Computed values

silicon monotelluride (SiTe) in Cmc21, no. 36 by AMSET (on r2SCAN's bands) -> mobility of electrons in the cell 237.3 cm²/(V s), mobility of holes in the cell 71.1 cm²/(V s)
hexagonal GaInO3 by AMSET (on r2SCAN's bands) -> mobility of electrons in the cell 344.6 cm²/(V s), mobility of holes in the cell 8.2 cm²/(V s)